DFT results

We ran r2SCAN with HSE06 band edges on a F-on-O substitution in tetragonal AgZnVO$_4$ in #82 (in equilibrium with the phases into which the crystal would decompose) and found that its formation energy with Fermi level in mid gap is 1.31 eV. When interstitial Mg in orthorhombic Rb$_4$Mg$_3$H$_{10}$ in #64 (in equilibrium with the phases into which the crystal would decompose) is calculated with r2SCAN with HSE06 band edges (remark: further charges may be stable), the formation energy with Fermi level in mid gap is 1.47 eV. We ran r2SCAN+rVV10 with HSE06 band edges on interstitial Te in orthorhombic ordered Hg$_{0.5}$Cd$_{0.5}$Te in #31 (in the growth that favours it most) (remark: further charges may be stable) and found that its formation energy with Fermi level in mid gap is 1.38 eV. When interstitial Ag in chalcopyrite AgGaS$_2$ in #122 (in the growth that favours it most) is calculated with r2SCAN with HSE06 band edges, the formation energy with Fermi level in mid gap is 1.23 eV. When a Te vacancy in SnHgCu₂Te₂Se₂ in C2 (at the allowed chemical potentials that minimize its formation energy) is calculated with r2SCAN+rVV10 with HSE06 band edges (remark: further charges may be stable), the formation energy with Fermi level in mid gap is 1.27 eV. When a S vacancy defect in orthorhombic CsCuS$_4$ in #19 (site 4a at 0.18 0.9 0.1, in the growth that favours it most) is calculated with r2SCAN+rVV10 with HSE06 band edges (remark: further charges may be stable), the formation energy with Fermi level in mid gap is 0.81 eV. We ran r2SCAN with HSE06 band edges on Cr on Sc's site in half-Heusler ScAuSn in F-43m (in the growth that favours it most) and found that its formation energy with Fermi level in mid gap is 0.75 eV. We ran r2SCAN with HSE06 band edges on a Ta vacancy defect in orthorhombic LaTa$_3$O$_9$ in #62 (site 4a at 0 0 0, in the growth that favours it most) and found that its formation energy with Fermi level in mid gap is 4.79 eV. When F on S's site in wurtzite CdS in P63mc (in the growth that favours it most) is calculated with r2SCAN+rVV10 with HSE06 band edges, the formation energy with Fermi level in mid gap is 0.52 eV. When a La-on-Ca substitution in orthorhombic Ca$_2$Al$_2$Hf$_2$O$_9$ in #60 (in the growth that favours it most) is calculated with r2SCAN with HSE06 band edges (remark: further charges may be stable), the formation energy with Fermi level in mid gap is -0.89 eV. We ran r2SCAN with HSE06 band edges on interstitial Ge in SrCa3Ge2 in Pmc21 (in the growth that favours it most) (remark: further charges may be stable) and found that its formation energy with Fermi level in mid gap is 1.75 eV. When a Se antisite on the Hg site in tetragonal ordered Mg$_{0.5}$Hg$_{0.5}$Se in #115 (in the growth that favours it most) is calculated with r2SCAN+rVV10 with HSE06 band edges, the formation energy with Fermi level in mid gap is 1.52 eV. We ran r2SCAN with HSE06 band edges on an In antisite on the Zn site in monoclinic Cu$_2$ZnIn$_2$S$_5$ in #8 (in the growth that favours it most) and found that its formation energy with Fermi level in mid gap is 0.09 eV. When Zr on Al's site in YAG (Y3Al5O12) in Ia-3d (site 16a at 0 0 0, in the growth that favours it most) is calculated with r2SCAN with HSE06 band edges (remark: further charges may be stable), the formation energy with Fermi level in mid gap is -0.81 eV. We ran r2SCAN with HSE06 band edges on a F vacancy defect in triclinic ZnTaO$_3$F in #2 (in the growth that favours it most) (remark: further charges may be stable) and found that its formation energy with Fermi level in mid gap is -0.11 eV. When N on O's site in clinopyroxene CaZnGe2O6 in C2/c (site 8f at 0.14 0.03 0.02, in the growth that favours it most) is calculated with r2SCAN with HSE06 band edges, the formation energy with Fermi level in mid gap is 2.39 eV.